DFT results

r2SCAN+rVV10 gives SnTeTi6 (Pm-3) a cell volume V of 142.1 Å³, a number of formula units Z of 1 and a volume per atom of 17.76 Å³.
revTPSS gives As2Be (C2/c) a unit cell volume of 910.1 Å³ and a number of atoms in the cell of 48.
HISS predicts that NiTi (P4/nmm) has a unit-cell volume (Z = 2) of 53.50 Å³ and a volume per atom of 13.38 Å³.
DFT-r2SCAN predicts that Ni3Zn9Zr (C2/m) has a cell volume (26 atoms) of 353.1 Å³ and a volume per atom of 13.58 Å³.